{"compound": "CaTe (calcium telluride)", "space_group": "P6_3/mmc, hexagonal", "system": "uniaxially strained by +1% along [1-100]", "method": "GGA-PBEsol", "remark": "without LO-TO splitting", "highest optical phonon frequency at Γ [cm⁻¹]": 250}
{"compound": "B1 Ca3 O3 P1", "space_group": "P6_3/mmc, hexagonal", "method": "r²SCAN", "remark": "without LO-TO splitting", "highest optical phonon frequency at Γ [cm⁻¹]": 1308}
{"compound": "Al1 Ga1 Ni3 Ta1", "space_group": "P4mm, tetragonal", "method": "PET-OMat-S (machine-learned potential)", "remark": "without LO-TO splitting", "highest optical phonon frequency at Γ [cm⁻¹]": 310}
{"compound": "ordered Ga0.8In0.2As", "space_group": "I-4m2, tetragonal", "method": "DFT-LDA", "remark": "without LO-TO splitting", "highest optical phonon frequency at Γ [cm⁻¹]": 276}